Calculated properties

WMoN (P4/nmm), on the lattice of VMoN / PBEsol+DMFT / linear specific heat coefficient γ: 3.807 mJ/(mol K²)
Zr2TiGa2 (P4/mbm) / PBEsol+DMFT / linear specific heat coefficient γ: 26.535 mJ/(mol K²)
ordered CrSb₀.₂₅P₁.₇₅ (P1, No. 1) / PBEsol+DMFT / linear specific heat coefficient γ: 3.930 mJ/(mol K²)
AuNi₃Se (Pm3̄m, No. 221) / PBEsol+DMFT / linear specific heat coefficient γ: 65.65 mJ/(mol K²)
NiCo₂ (I4₁/amd, No. 141) / PBEsol+DMFT / linear specific heat coefficient γ: 57.36 mJ/(mol K²)
TiCaH₅ (Imma, No. 74) / PBEsol+DMFT / linear specific heat coefficient γ: 10.577 mJ/(mol K²)
Zr₂VSe₂S₄ (C2/m, No. 12) / PBEsol+DMFT / linear specific heat coefficient γ: 45.216 mJ/(mol K²)
Al₆IrCuCo₆Ag₂ (I4mm, No. 107) / PBEsol+DMFT / linear specific heat coefficient γ: 244.8 mJ/(mol K²)
YCoMn (Pmma) / PBEsol+DMFT / linear specific heat coefficient γ: 14.604 mJ/(mol K²)
WNbO₄ (Pm, No. 6) / PBEsol+DMFT / linear specific heat coefficient γ: 3.690 mJ/(mol K²)
Ba4Co2Ag2CN (I4/mmm) / PBEsol+DMFT / linear specific heat coefficient γ: 67.72 mJ/(mol K²)
Co₂Ti₂La (Fmmm, No. 69) / PBEsol+DMFT / linear specific heat coefficient γ: 15.405 mJ/(mol K²)
Sr₂CuO₃ (distrontium cuprate) (Immm, No. 71), (010) in-plane biaxial strain of +1% / PBEsol+DMFT / linear specific heat coefficient γ: 2.874 mJ/(mol K²)
Nb₄O₅ (P4₂/nmc, No. 137), (001) face, 4.8 Å thin film / PBEsol+DMFT / linear specific heat coefficient γ: 18.351 mJ/(mol K²)
ordered Ta₀.₅Nb₀.₅S₂ (P6̄m2, No. 187), (1,1) superlattice / PBEsol+DMFT / linear specific heat coefficient γ: 6.543 mJ/(mol K²)
AgCuNi₆Co₄ (I4/mmm, No. 139) / PBEsol+DMFT / linear specific heat coefficient γ: 250.1 mJ/(mol K²)
GaFeRuCr (F4̄3m, No. 216), using the CrRuFeAl cell parameters / PBEsol+DMFT / linear specific heat coefficient γ: 28.116 mJ/(mol K²)
CuO₂F (C222₁, No. 20) / PBEsol+DMFT / linear specific heat coefficient γ: 2.340 mJ/(mol K²)
Pd₃VSe₄ (P4̄3m, No. 215), using the VNi₃Se₄ cell parameters / PBEsol+DMFT / linear specific heat coefficient γ: 22.728 mJ/(mol K²)
VWS₄ (Cm, No. 8), using the WMoS₄ cell parameters / PBEsol+DMFT / linear specific heat coefficient γ: 8.010 mJ/(mol K²)
MoTi₂Se₂Te₄ (P3m1, No. 156) / PBEsol+DMFT / linear specific heat coefficient γ: 10.143 mJ/(mol K²)
CoTaZrSi₂ (I4̄m2, No. 119) / PBEsol+DMFT / linear specific heat coefficient γ: 26.720 mJ/(mol K²)
Rh₂CoSeS₃ (R3̄m, No. 166) / PBEsol+DMFT / linear specific heat coefficient γ: 10.332 mJ/(mol K²)
SnMoVTiS₈ (P2/m, No. 10) / PBEsol+DMFT / linear specific heat coefficient γ: 39.48 mJ/(mol K²)